Calculated properties

1. Fm-3m TaC (100)/R-3m BaNiF6 (10-10) interface: r2SCAN+rVV10 minimum distance across the interface d_min 1.91 Å, interface dipole potential -3.44 eV
2. I4_1md TaAs (001)/Fm-3m YSe (100) interface: r2SCAN+rVV10 minimum distance across the interface d_min 2.64 Å
3. P6_3/mmc Co (10-10)/Pnma LaBO3 (100) interface: r2SCAN+rVV10 minimum distance across the interface d_min 1.99 Å, interface dipole potential 1.30 eV
4. Pnnm CrB4(101) on R-3m KLaO2(10-14): r2SCAN+rVV10 minimum distance across the interface d_min 1.41 Å, interface dipole potential 3.40 eV
5. P63/mmc PdTe(10-10) on Amm2 BaTiO3(010): r2SCAN+rVV10 minimum distance across the interface d_min 3.07 Å, interface dipole potential -0.41 eV
6. Fm-3m Al (100)/I-42m Cu2CdGeTe4 (001) interface: r2SCAN+rVV10 minimum distance across the interface d_min 2.51 Å, interface dipole potential -0.182 eV
7. Fm-3m Al (100)/I23 Bi12GeO20 (100) interface: r2SCAN+rVV10 minimum distance across the interface d_min 1.71 Å, interface dipole potential 0.632 eV
8. Fm-3m Rh (100)/I4/mmm Ba3In2O6 (001) interface: r2SCAN+rVV10 minimum distance across the interface d_min 2.14 Å, interface dipole potential 2.41 eV